Computed values

LaCuO3 in R-3c | r²SCAN | density of states within about 0.2 eV of the Fermi level 0.258 states/eV per atom
Zr2BN in Cmcm, (001) surface, 9.5 Å film | BEEF-vdW | density of states within about 0.2 eV of the Fermi level 0.439 states/eV per atom
MgTaCu4 in F-43m, #216, +1.5% biaxial strain in (001), no Poisson relaxation | PBEsol | density of states within about 0.2 eV of the Fermi level 0.722 states/eV per atom | energy relative to the unstrained cell 5.831 meV/atom | mean in-plane stress, positive in tension 4.635 GPa
RuPdGe2Si2 in R-3m, #166 | PBEsol | density of states within about 0.2 eV of the Fermi level 0.419 states/eV per atom
Co2PdSi2 in P4/mbm, #127 | PBEsol | density of states within about 0.2 eV of the Fermi level 0.545 states/eV per atom | shear modulus (Hill average) 96.22 GPa | Young's modulus (Hill average) 253.4 GPa | elastic constant C11 369.5 GPa | elastic constant C12 184.1 GPa | elastic constant C13 138.3 GPa
Au2Ag3In in P-6m2, #187 | LDA | density of states within about 0.2 eV of the Fermi level 0.261 states/eV per atom
V2Ag in Fmmm, #69 | rev-vdW-DF2 | density of states within about 0.2 eV of the Fermi level 0.940 states/eV per atom | mean Fermi velocity 2.749 10⁵ m/s
VCuO2 in P63/mmc, #194 | AM05 | density of states within about 0.2 eV of the Fermi level 0.538 states/eV per atom | spin polarisation near the Fermi level 6.98 % | largest spin moment on one atom 0.240 μB